First-principles data

According to r²SCAN, Al1 B8 Nb3 (P6/mmm, no. 191) has a N(EF) of 0.27 per eV per atom.

At the r2SCAN+rVV10 level, Br6 Cs2 Hg1 Pd1 (I4/mmm, no. 139) shows a formation energy per atom of -1.16 eV per atom.

According to r2SCAN+rVV10, the (001) surface of Y3CBi (Cmmm) has a surface energy of 1.04 J/m2.

According to r2SCAN+rVV10 shifted to the HSE06 gap, Cl6 Pb1 Rb2 Sn1 (P2_1/c, no. 14) has a calculated absorption onset relative to the band gap of 0.13 eV, an absorption threshold for vertical transitions at α = 10 μm⁻¹ of 3.43 eV, a linear absorption coefficient (direct transitions, 589 nm) of 0.00 per μm and an ideal PCE at 0.5 μm absorber thickness (direct transitions only) of 7.7 %.

At the r²SCAN level, Ag5 In1 Y6 (Cmmm, no. 65) shows a N(EF) of 0.55 per eV per atom.

According to r2SCAN+U, Cr1 Cs1 F4 (P-62m, no. 189) has an effective mass of electrons of 1.70 m_e.

According to r²SCAN, Sm2Ru5Ga9 (I4/mmm) has an elastic shear modulus of 85 GPa and a Young's modulus (Y) of 215 GPa.

According to r2SCAN+rVV10, Al2 Ga2 N3 Sb1 (Cm, no. 8) has a formation energy per atom of -0.51 eV per atom.

According to r²SCAN, Ba1 F7 V1 (P2_1/m, no. 11) has an energy above the convex hull of 46 meV atom⁻¹, a cohesive energy (E_coh) of 4.78 eV per atom and a crystallographic density Dx of 4.36 g/cc.

According to r²SCAN, F8 K1 Li2 Pb1 (P-1, no. 2) has an energy above the convex hull of 52 meV atom⁻¹, a cohesive energy (E_coh) of 3.61 eV per atom, a crystallographic density Dx of 3.99 g/cc and a formation energy E_f calculated with spin–orbit coupling (SOC) of -2.427 eV per atom.

According to r²SCAN, ScAlWO6 (P-31c) has a scandium electric field gradient (Vzz) of -0.36 ×10²¹ V/m², a Sc-site field-gradient asymmetry parameter of 0.00, an absolute value of eQV_zz/h at the scandium nucleus of 1.92 MHz, a highest pure quadrupole resonance frequency of scandium of 0.412 MHz, an aluminum electric field gradient (Vzz) of -0.005 ×10²¹ V/m² and an Al-site field-gradient asymmetry parameter of 0.00.

According to r²SCAN, Cr1 I1 O6 Rb1 (C2, no. 5) has a TCW of -35 K.

According to r²SCAN, Ca2Ni3Cu4 (Fmmm) has an absolute value of eQV_zz/h at the copper nucleus of 20.0 MHz and a highest pure quadrupole resonance frequency of copper of 11.0 MHz.

According to r2SCAN + spin-orbit coupling, electrons in Cd1 Cs1 N3 O6 (R3, no. 146) (remark: The electrons are so heavy that they may hop rather than move in bands, which the calculation assumes) has a Seebeck coefficient S at T = 300 K and doping concentration 1e+18 cm⁻³ of -855 μV K⁻¹, a Seebeck coefficient S at T = 300 K and doping concentration 1e+19 cm⁻³ of -656 μV K⁻¹, a Seebeck coefficient S at T = 300 K and doping concentration 1e+20 cm⁻³ of -458 μV K⁻¹ and a Seebeck coefficient S at T = 300 K and doping concentration 1e+21 cm⁻³ of -259 μV K⁻¹.

At the r2SCAN+rVV10 level, Ce1 K2 Pb1 S4 (P2/m, no. 10) shows a splitting of the top two valence bands of 0.76 eV.

At the r2SCAN + spin-orbit coupling level, holes in Ca1 Ga2 O6 Te1 (C2/c, no. 15) shows a Seebeck coefficient S at T = 300 K and doping concentration 1e+18 cm⁻³ of 751 μV K⁻¹, a Seebeck coefficient S at T = 300 K and doping concentration 1e+19 cm⁻³ of 553 μV K⁻¹, a Seebeck coefficient S at T = 300 K and doping concentration 1e+20 cm⁻³ of 355 μV K⁻¹ and a Seebeck coefficient S at T = 300 K and doping concentration 1e+21 cm⁻³ of 164 μV K⁻¹.

At the r²SCAN level, Ca2 Ga4 Pd3 Zn1 (P-4m2, no. 115) shows an ε″ (interband, 0.5 eV) of 95, an ε″ (interband, 0.75 eV) of 50, an ε″ (interband, 1 eV) of 35, an ε″ (interband, 1.25 eV) of 26, an ε″ (interband, 1.5 eV) of 18 and an ε″ (interband, 2 eV) of 8.3.

According to r2SCAN+rVV10, a (11-20)-oriented surface of Hg1 In1 P1 Se1 (R3m, no. 160) (outermost layer Hg1 In1 P1 Se1, subsurface Hg1 In1 P1 Se1) has a directionally averaged tensile surface stress of 0.6 N/m.

According to r2SCAN+rVV10, praseodymium bromide (10-10) on indium phosphide (110) has a work of separation of 0.229 J/m2, a shortest nearest-neighbour distance across the interface of 2.77 angstrom and a dipole-induced potential shift at the interface of -0.0623 eV.

At the r2SCAN shifted to the HSE06 gap level, NiAlAm3S7 (P63) shows a calculated absorption onset relative to the band gap of 0.03 eV, an absorption threshold for vertical transitions at α = 10 μm⁻¹ of 1.44 eV, a linear absorption coefficient (direct transitions, 589 nm) of 51 per μm and an ideal PCE at 0.5 μm absorber thickness (direct transitions only) of 31.9 %.

According to r2SCAN+rVV10, Cl6 H8 N2 Pt1 (Fm-3m, no. 225) has a ratio of bulk modulus to shear modulus of 1.90, a longitudinal speed of sound of 3.51 km/s, a vt of 1.95 km/s, a mean acoustic wave velocity of 2.17 km/s, a Debye temperature (ΘD) of 272 K and a κ_min of 0.73 W m⁻¹ K⁻¹.

At the r2SCAN with HSE06 band edges level, Er on Ca's site in Ba2CaC6O6N6 (R-3) (in equilibrium with the phases into which the crystal would decompose) shows a formation energy for EF in the middle of the band gap of 0.47 eV.

According to HSE06, ordered Mg0.5Zn0.5S (P-4m2, no. 115) ((001) plane strained biaxially by +1.5%, remaining dimensions unchanged) has a calculated minimum vertical band gap of 3.615 eV, an energy relative to the unstrained structure of 3.873 meV atom⁻¹ and an average in-plane stress (tensile positive) of 2.086 GPa.

According to r²SCAN, a (001)-oriented surface of Ni1 Sb1 Te1 (Pmn2_1, no. 31) (outermost layer Te, subsurface Ni) has a work function of 4.97 eV.